formula; space group; system; theory; remark; result
SbScTe3; No. 62; Sn_Sb center, under the most favorable growth conditions for the defect; r2SCAN+rVV10 with HSE06 band edges; -; "formation energy in the 0 charge state with the Fermi level at the valence band maximum 0.47 eV; formation energy in the -1 charge state with the Fermi level at the valence band maximum 0.48 eV"
CoMn9N12Zn2(10-10); No. 164; -; DFT-r2SCAN; -; surface energy per unit area 1.9 J/m^2
Sc3Se2Si; No. 15; -; DFT-r2SCAN; metallic, and in good metals electrons carry most of the heat; "κ_e (Wiedemann–Franz, 300 K) 36 W/m·K; K/μ 1.47; longitudinal wave velocity 6.08 km/s; shear sound velocity 3.63 km/s; mean sound speed 4.02 km/s; T_D 437 K; minimum lattice contribution to the thermal conductivity 0.99 W/m·K"
MoTa2V; No. 123; -; N12; -; atomic volume 16 Å3/atom
Ga2Hf2O7; No. 12; -; DFT-r2SCAN; -; atomic volume 12 Å3/atom
CuInPd2; No. 139; -; DFT-r2SCAN; metallic, and in good metals electrons carry most of the heat; "κ_e (Wiedemann–Franz, 300 K) 200 W/m·K; K/μ 2.99; longitudinal wave velocity 4.57 km/s; shear sound velocity 2.20 km/s; mean sound speed 2.47 km/s; T_D 297 K; minimum lattice contribution to the thermal conductivity 0.81 W/m·K"
κ-phase CoHf9W4(11-20); -; NM calculation; DFT-r2SCAN; -; surface energy per unit area 2.4 J/m^2
R-3m Cs2O(10-14) on Pm-3m BaSnO3(100); -; -; r2SCAN+rVV10; -; "ideal work of separation 2.04 J/m^2; shortest nearest-neighbour distance across the interface 1.99 Å; interfacial dipole shift -2.58 eV"
Li3N3SrV; No. 148; -; DFT-r2SCAN; -; electron effective mass m* 4.10 m_0
Cu(100)/monolayer Sb2Te3 contact; -; -; r2SCAN+rVV10; -; "ideal work of separation (unrelaxed) 1.244 J/m^2; monolayer–substrate separation 2.293 Å; work function Φ of the contact 4.655 eV; vacuum level with the sheet relative to that without it -0.351 eV"
Cu6Zn; R-3; -; DFT-r2SCAN; -; atomic volume 12 Å3/atom
YScSe3; Cmcm; -; DFT-HSE06; -; calculated electronic band gap 0.9 eV
BiErK2Te4; No. 10; -; r2SCAN+rVV10; -; energy separation between the two highest valence bands 0.00 eV
AlCo8; No. 139; -; DFT-r2SCAN; -; "vibrational free energy F_vib at T = 50 K 41 meV per atom; vibrational free energy F_vib at T = 100 K 39 meV per atom; vibrational free energy F_vib at T = 200 K 27 meV per atom; vibrational free energy F_vib at T = 298 K 4 meV per atom; vibrational free energy F_vib at T = 600 K -106 meV per atom; vibrational free energy F_vib at T = 1000 K -310 meV per atom"
interface between Fe5Si3 and Si(001), with Al segregated at the interface; -; -; r2SCAN with HSE06 band edges; this method failed its lab check; "n-type barrier height 0.53 eV; p-type barrier height 0.59 eV"
CN2O2Sm2; No. 164; migration of the Sm vacancy, ion charge: 3, path: the easiest; HSE06 on a learned potential's paths; -; migration energy barrier 2.81 eV
Se3Sn4Te; No. 6; -; r2SCAN+rVV10; -; "tellurium electric field gradient (V_zz) -3.75 ×10²¹ V/m²; η_Q(Te) 0.74"
WC-type MoN; P-6m2; -; DFT-r2SCAN; without LO-TO splitting; ω_max(Γ) 499 1/cm
In5Pd6Zr; No. 71; -; DFT-r2SCAN; -; "reflectance at 450 nm 47 %; reflectance at 550 nm 56 %; reflectance at 633 nm 59 %; reflectance at 650 nm 60 %"
TaW3N6; P-31m; (0001) surface; DFT-r2SCAN; -; surface energy per unit area 0.0 J/m^2
Ag2Br3Cl; No. 6; -; r2SCAN+rVV10; -; "Drude plasma frequency 2.09 eV; root-mean-square Fermi velocity 3.05 ×10⁵ m/s; ρ_0 × λ 38.3 ×10⁻¹⁶ Ω m²; lowest free-carrier plasma energy 0.16 eV; maximum plasma frequency 2.88 eV; resistivity–mean free path product along the best axis 21.8 ×10⁻¹⁶ Ω m²"
Rb2PdF3Br; Amm2; (110) surface, 5.4 Å film; r2SCAN+rVV10; doubtful: it includes the strain energy of another functional's geometry; surface energy per unit area 0.4 J/m^2
FeCo2Pb; Fm-3m; on the lattice of FeCo2Ga; SCAN; -; net magnetization 1.5 Bohr magnetons per atom
H8NO2PSi2; No. 14; -; r2SCAN+D3(BJ); doubtful: it relaxed to a cell whose proportions differ from the given one's by over 8%; electron effective mass m* 1.43 m_0
BF5Ni; No. 15; -; r2SCAN+U; -; net magnetization 0.0 Bohr magnetons per atom
BaO5Se2; No. 14; -; DFT-r2SCAN; -; "elastic stiffness constant C11 82.9 GPa; elastic stiffness constant C12 23.2 GPa; elastic stiffness constant C13 23.4 GPa; elastic stiffness constant C22 61.3 GPa; elastic stiffness constant C23 18.3 GPa; elastic stiffness constant C33 78.4 GPa"
Sb3ScSr3; No. 14; -; r2SCAN+rVV10; -; energy separation between the two highest valence bands 0.00 eV
CsLiAc2S4; Cmcm; -; r2SCAN with spin–orbit coupling; -; "valence-band spin-splitting energy 0.00 meV; valence-band linear Rashba/Dresselhaus spin-splitting coefficient 0.00 eV Å; spin-orbit-induced spin splitting in the conduction band 0.00 meV; spin-splitting parameter α of the conduction band 0.00 eV Å"
GeLaPt3; No. 107; -; DFT-r2SCAN; -; "elastic stiffness constant C11 208 GPa; elastic stiffness constant C12 120 GPa; elastic stiffness constant C13 129 GPa; elastic stiffness constant C33 240 GPa; elastic stiffness constant C44 56.4 GPa; elastic stiffness constant C66 58.1 GPa"
tetragonal ZrH2(101) deposited on orthorhombic Ba3P4(010); -; -; r2SCAN+rVV10; this method failed a lab check: work of separation; ideal work of separation 0.902 J/m^2
NbSiTi; No. 189; -; DFT-PBEsol; -; lowest Γ-point phonon frequency excluding acoustic modes (imaginary reported as negative) 148.6 1/cm
C in place of As or P at the interface of In0.5Ga0.5P on GaAs(001); -; 1.56×10¹⁴ per cm²; DFT-r2SCAN; -; "impurity segregation energy (interface minus bulk GaAs) -0.01 eV; impurity segregation energy (interface minus bulk In0.5Ga0.5P) -0.20 eV; site-energy difference ΔE (In0.5Ga0.5P interior − GaAs interior) 0.19 eV"